DFT results

α-Ga2O3 [R-3c]
functional: PET-MAD-S 1.6 (machine-learned potential)
cell volume V (hexagonal axes): 289.9 Å³
number of atoms in the cell: 30

NaUN$_{2}$ [R-3m]
functional: HSE06
volume of the conventional unit cell (hexagonal axes, 12 atoms): 179.8 Å³

Co2NbSi2 [I4/mmm]
functional: vdW-DF3-opt2
unit cell volume (Z = 2): 126.1 Å³

GeSiC [I4$_{1}$md]
functional: PET-MAD-S 1.6 (machine-learned potential)
conventional cell volume: 166.4 Å³
number of atoms in the cell: 12
volume per atom: 13.87 Å³

3R-niobium diselenide
functional: r2SCAN+rVV10
cell volume (hexagonal axes, Z = 3): 202.4 Å³

CsLiSe [Cmcm]
functional: HSE06
volume of the conventional unit cell (Z = 4): 470.9 Å³

SbAlSe3 [R3m]
functional: rVV10
unit cell volume (hexagonal axes): 375.6 Å³
number of atoms in the cell: 15

HgZnSe$_{2}$ [P3m1]
functional: Stillinger-Weber (force field)
conventional cell volume: 101.1 Å³
number of atoms in the cell: 4

CoAl$_{3}$ [Pnma]
functional: r²SCAN
cell volume V (Z = 4): 224.5 Å³

HfSnO4 [P21/m]
functional: PBEsol
unit-cell volume (Z = 2): 137.0 Å³

CsCl-type cobalt aluminide
functional: PET-OMat-S (machine-learned potential)
cell volume (2 atoms): 23.18 Å³
volume per atom: 11.59 Å³

Li$_{3}$MgNi$_{3}$RuO$_{8}$ [Cmm2]
functional: r2SCAN+U
conventional cell volume: 287.4 Å³
number of formula units Z: 2